r²SCAN+SOC run on Fe2CoRhP2 in Pmc21 finished: magnetic anisotropy energy = 0.035 meV per magnetic atom, magnetic hardness parameter = 0.69, bound on the energy product = 85 kJ/m³, spin magnetisation = 0.66 T
r²SCAN+rVV10 run on rhombohedral PbAc₂I₂ in No. 166 finished: electron mass (in the ab plane) = 0.28 m_e, electron mass (along c) = 4.0 m_e
r²SCAN+rVV10 run on trigonal ordered Rb₀.₅Na₂.₅Bi in No. 156 finished: shear modulus = 9 GPa, Young's modulus = 22 GPa
r²SCAN run on cubic potassium hexafluoroantimonate (KSbF₆) in No. 225, uniaxially strained by +1.5% along [001], zero transverse strain finished: calculated smallest direct gap = 6.427 eV
r²SCAN+U run on orthorhombic chromium phosphate (CrPO₄) in No. 62 finished: electrons per atom (filled shells, Cr 3d) = 4.0, band centre from the valence band top (filled shells, Cr 3d) = -2.39 eV, electrons per atom (filled shells, P 3p) = 1.0, band centre from the valence band top (filled shells, P 3p) = -5.92 eV, electrons per atom (filled shells, O 2p) = 5.0, band centre from the valence band top (filled shells, O 2p) = -3.71 eV
r²SCAN run on tetragonal Pt₂AgZn₂ in No. 127 finished: reflectance (450 nm) = 55 %, reflectance (550 nm) = 57 %, reflectance (633 nm) = 64 %, reflectance (650 nm) = 65 %
r²SCAN run on bixbyite indium oxide in No. 206, H–vacancy complex (Hᵢ–V(O)) (remark: the atom fills the vacancy) finished: metastable transition level above valence band (+2/+1) = 0.95 eV
r²SCAN run on orthorhombic YCr₆Ge₆ in No. 38, (010) facet, outermost layer 2 Ge, subsurface 2 Cr and, on the other side, outermost layer YCr₂Ge₂, subsurface 2 Ge finished: mean surface energy = 1.25 J/m², mean tensile surface stress averaged over directions = 0.4 N/m